With PET-OMat-S (machine-learned potential), we obtain for PbNb5 (space group P2/m) a conventional cell volume (6 atoms) of 115.0 Å³.